Simulation summary

When Zr3Rh2Ir [No. 65] is calculated with r²SCAN, the N(EF) including spin-orbit coupling is 0.91 per eV per atom and the E_coh (SOC) is 6.43 eV atom⁻¹.
We ran r²SCAN on SrRhIrSn2 [No. 129] and found that its N(EF) including spin-orbit coupling is 0.46 per eV per atom.
When ZrIrAl [No. 38] is calculated with r²SCAN, the N(EF) including spin-orbit coupling is 0.66 per eV per atom and the E_coh (SOC) is 6.09 eV atom⁻¹.
We ran r²SCAN on VIr3 [No. 59] and found that its N(EF) including spin-orbit coupling is 0.58 per eV per atom and its E_coh (SOC) is 6.45 eV atom⁻¹.
We ran r²SCAN on Sc2Ru3Ir [No. 194] and found that its N(EF) including spin-orbit coupling is 0.82 per eV per atom and its E_coh (SOC) is 6.00 eV atom⁻¹.
When Sr2Pt4InAl3 [No. 115] is calculated with r²SCAN, the N(EF) including spin-orbit coupling is 0.44 per eV per atom.
We ran r²SCAN on HfCrCo4 [F-43m] and found that its N(EF) including spin-orbit coupling is 1.22 per eV per atom and its E_coh (SOC) is 4.80 eV atom⁻¹.
We ran r²SCAN on ZrNiPt2 [I4/mmm] and found that its N(EF) including spin-orbit coupling is 0.45 per eV per atom and its E_coh (SOC) is 5.97 eV atom⁻¹.
When CaRhIrP2 [No. 12] is calculated with r²SCAN, the N(EF) including spin-orbit coupling is 0.39 per eV per atom and the E_coh (SOC) is 5.06 eV atom⁻¹.
When K4CuPu3O12 [Im-3m] is calculated with r²SCAN, the N(EF) including spin-orbit coupling is 0.21 per eV per atom.
When Ba8Ta7O24 [No. 156] is calculated with r²SCAN, the N(EF) including spin-orbit coupling is 0.11 per eV per atom.
When Fe3Ir4Al8 [Pm-3m] is calculated with r²SCAN, the N(EF) including spin-orbit coupling is 0.35 per eV per atom and the E_coh (SOC) is 5.23 eV atom⁻¹.